| Formula | Space group | Case | Theory | Remark | Result |
|---|---|---|---|---|---|
| Ca3Cu2O4Br2 | I4/mmm | - | r2SCAN+rVV10 and HSE06 | - | low-frequency dielectric constant 10 |
| Cs2RbRuF6 | Fm-3m | - | r2SCAN meta-GGA | - | energy separation between the spin-up and spin-down valence band maxima 0.38 eV; opposite-spin conduction band edge above the CBM 1.61 eV |
| Pd2Au3In2 | C2/m | - | r2SCAN meta-GGA | - | 4d-projected local density of states at the Fermi level per eV per palladium atom 0.19; 5d-projected local density of states at the Fermi level per eV per gold atom 0.077; 5s-projected local density of states at the Fermi level per eV per indium atom 0.11; 5p-projected local density of states at the Fermi level per eV per indium atom 0.34 |
| KBH4 | P4_2/nmc | substitutional germanium impurity at the boron site | r2SCAN with HSE06 band edges | - | ZPL position for hole capture by a center of charge 0 5.12 eV; relaxation energy for hole capture in charge state 0 2.56 eV; Eem (radiative h⁺ capture, initial charge 0) 2.57 eV; full width at half maximum of the emission band at 300 K for hole capture at charge 0 1.21 eV |
| Pb2ZrTiO6 | R3m | lead vacancy, lattice site 3a (0 0 0), growth environment most favourable for its incorporation | r2SCAN with HSE06 band edges | further charges may be stable | formation energy (EF = Eg/2) 0.17 eV |
| Gd3(SeO3)4F | P6_3mc | - | r2SCAN meta-GGA | has imaginary modes; without LO-TO splitting | maximum zone-center phonon frequency (no LO-TO splitting) 875 cm^-1 |
| AlGaN2 | P4/nmm | m/n superlattice, m = 4, n = 4 | PET-OMAD-S+D3(BJ) (machine-learned potential) | - | cell volume per atom 9 Å³ per atom |
| half-Heusler HoPdBi | - | substitutional antimony impurity at the bismuth site, at the chemical potential limit most favorable to the defect | r2SCAN with HSE06 band edges | - | formation energy (EF = Eg/2) 0.03 eV |
| BaNiC2 | Amm2 | - | HSE06 hybrid DFT | - | ε_inf 9.03; n 3.01; birefringence 0.704; sub-gap reflectivity R 0.251; electronic polarizability volume 10.9 Å³ per formula unit |
| Cu2GeS3 | P31m | - | r2SCAN meta-GGA | - | number of electrons in occupied 3d states per Cu atom 9.7; EF-referenced center of mass of the occupied Cu 3d partial DOS -2.58 eV; number of electrons in occupied 4s states per Ge atom 1.4; EF-referenced center of mass of the occupied Ge 4s partial DOS -10.81 eV; number of electrons in occupied 4p states per Ge atom 2.1; number of electrons in occupied 3p states per S atom 4.7 |
| AuSc4Se3 | P2/c | - | r2SCAN meta-GGA | - | DOS at EF 0.52 per eV per atom |
| YFe2CoC | P4/mmm | - | r2SCAN meta-GGA | doubtful: the cell is unstable against strain in DFT | elastic constant C11 103.1 GPa; elastic constant C12 232.2 GPa; elastic constant C13 93.92 GPa; elastic constant C33 205.4 GPa; elastic constant C44 -113.1 GPa |
| P4/mbm Nb3Si2(100) on P2/c MgWO4(010) | - | - | r2SCAN+rVV10 with HSE06 band edges | this method failed a lab check: a barrier's change between two metals on one substrate | barrier height ΦBn 0.498 eV; barrier height ΦBp 4.32 eV |
| Ba2CaB2Se4O2 | P-1 | - | GGA-PBEsol | - | isotropic shear modulus μ (Hill approximation) 18.73 GPa; Hill Young's modulus EH 47.33 GPa; Poisson's ratio νH in the Hill approximation 0.264; aggregate compressional wave velocity VP 3.584 km/s; transverse sound velocity vt of the polycrystalline aggregate 2.030 km/s |
| Cu2Ga2SeSTe2 | C2 | - | GGA-PBEsol | - | bulk modulus 65 GPa |
| Ba3InAlSi2 | Imm2 | - | r2SCAN meta-GGA | - | magnitude of e²qQ/h at the Al site 2.37 MHz; frequency of the uppermost Al NQR line 0.711 MHz |
| Ga4AlAsSb4 (010) | Cm | 8.5-Å-thick slab | HISS | - | surface ionisation energy 5.3 eV |
| Ti2Mo3CoAl2 | C2/m | - | r2SCAN meta-GGA | - | ρ 6.89 g/cm³; crystal binding energy relative to isolated atoms 4.90 eV atom⁻¹; total DOS at the Fermi energy 0.641 per eV per atom |
| RhPtGe2 | Pmn2_1 | - | r2SCAN meta-GGA | metallic, and in good metals electrons carry most of the heat | Pugh's ratio B/G 2.12; P-wave velocity VP 4.89 km/s; shear sound velocity 2.63 km/s; vm 2.94 km/s; characteristic Debye temperature Θ 350 K; κ_min 0.90 W/mK |
| Zn3GaAl12 | P4/mmm | neutral Al vacancy (site 3 of 5), 32-atom cell | r2SCAN meta-GGA | - | average DOS within approximately ±0.4 eV of the Fermi level 0.360 states/eV per atom |
| ZrRh4Zn2Si | P4/mmm | - | r2SCAN meta-GGA | - | imaginary part of the interband dielectric function at 3 eV 18; imaginary part of the interband dielectric function at 5 eV 11 |
| BaSrNbO4 | I4mm | - | r2SCAN meta-GGA | - | shortest Nb–O bond length 2.02 Å; shortest Ba–O bond length 2.54 Å; shortest Sr–O bond length 2.55 Å |
| AlNbO4 | Pnc2 | +0.8% strain applied along the [100] axis | HSE06+BSE | - | binding energy Eb of the lowest-energy direct exciton 0.904 eV; excitation energy of the lowest-lying bright excitonic state 4.078 eV; index of refraction at 589 nm (excitons included) 2.291 |
| AgCu2IrCl8 | P-1 | - | r2SCAN+U | - | 4d-projected local density of states at the Fermi level per eV per silver atom 0.66; 3d-projected local density of states at the Fermi level per eV per copper atom 0.55; 5d-projected local density of states at the Fermi level per eV per iridium atom 1.43; 3p-projected local density of states at the Fermi level per eV per chlorine atom 0.36 |